Ba2AgBi in Fm-3m, at 300 K / r²SCAN+rVV10 / heat-carrier mean free path (median) 5.8 nm / median group speed of heat-conducting phonon modes 1.1 km s⁻¹ / median τph (heat carriers) 5.4 ps
AlSiO3 in P-31m, #162, temp. 300 K / DFT (r2SCAN) / heat-carrier mean free path (median) 140 nm / median group speed of heat-conducting phonon modes 6.0 km s⁻¹ / median τph (heat carriers) 24 ps
LiInSiO4 in Pnma, #62, temp. 300 K / DFT (r2SCAN) / heat-carrier mean free path (median) 24 nm / median group speed of heat-conducting phonon modes 3.4 km s⁻¹ / median τph (heat carriers) 7.6 ps
CuCo4GaS8 in F-43m, #216, temp. 600 K / DFT (r2SCAN) / heat-carrier mean free path (median) 74 nm / median group speed of heat-conducting phonon modes 3.5 km s⁻¹ / median τph (heat carriers) 19 ps
Li5GaO4 in Pbca, #61, temp. 300 K / DFT (r2SCAN) / heat-carrier mean free path (median) 47 nm / median group speed of heat-conducting phonon modes 3.9 km s⁻¹ / median τph (heat carriers) 9.4 ps
Cu3TeS3Cl in R3m, #160, temp. 300 K / DFT (r2SCAN) / heat-carrier mean free path (median) 40 nm / median group speed of heat-conducting phonon modes 2.0 km s⁻¹ / median τph (heat carriers) 15 ps
Ca2GeB2O7 in P-421m, #113, temp. 300 K / DFT (r2SCAN) / heat-carrier mean free path (median) 47 nm / median group speed of heat-conducting phonon modes 4.4 km s⁻¹ / median τph (heat carriers) 11 ps
VO in Pmmn, #59, temp. 300 K / r²SCAN+U / heat-carrier mean free path (median) 75 nm / median group speed of heat-conducting phonon modes 3.6 km s⁻¹ / median τph (heat carriers) 16 ps
PbZrO4 in I41md, #109, temp. 300 K / DFT (r2SCAN) / heat-carrier mean free path (median) 34 nm / median group speed of heat-conducting phonon modes 2.7 km s⁻¹ / median τph (heat carriers) 11 ps
ZnP2 in Pna21, #33, temp. 600 K / DFT (r2SCAN) / heat-carrier mean free path (median) 190 nm / median group speed of heat-conducting phonon modes 3.2 km s⁻¹ / median τph (heat carriers) 45 ps
Rb2MnU3O11 in R-3c, #167, temp. 300 K / r²SCAN+U / heat-carrier mean free path (median) 21 nm / median group speed of heat-conducting phonon modes 2.3 km s⁻¹ / median τph (heat carriers) 8.5 ps
hexagonal tungsten bronze FeF3, temp. 300 K / r²SCAN+U / heat-carrier mean free path (median) 7.3 nm / median group speed of heat-conducting phonon modes 2.5 km s⁻¹ / median τph (heat carriers) 2.8 ps
Ga2Te5 in C2/m, #12, temp. 600 K / r²SCAN+rVV10 / heat-carrier mean free path (median) 12 nm / median group speed of heat-conducting phonon modes 1.4 km s⁻¹ / median τph (heat carriers) 8.3 ps
Ca2CrSbO6 in P21/m, #11, temp. 600 K / r²SCAN+U / heat-carrier mean free path (median) 18 nm / median group speed of heat-conducting phonon modes 3.9 km s⁻¹ / median τph (heat carriers) 3.6 ps
Sc3GaO6 in Cmc21, at 600 K / DFT (r2SCAN) / heat-carrier mean free path (median) 8.2 nm / median group speed of heat-conducting phonon modes 3.9 km s⁻¹ / median τph (heat carriers) 1.8 ps
TiOCl in Pmmn, #59, temp. 300 K / r²SCAN+U+rVV10 / heat-carrier mean free path (median) 25 nm / median group speed of heat-conducting phonon modes 3.4 km s⁻¹ / median τph (heat carriers) 7.2 ps